Task: estimate the DFT-HSE06 result for cubic ZrTi₃Ni₄Ge₄ (zirconium titanium nickel germanide) (space group P-43m, no. 215).
Answer: cell volume 182.2 Å³ and number of formula units Z 1

Task: estimate the rev-vdW-DF2 result for W2TiS2Se2Te2 (space group P3m1).
Answer: volume of the unit cell 195.8 Å³ and number of formula units Z 1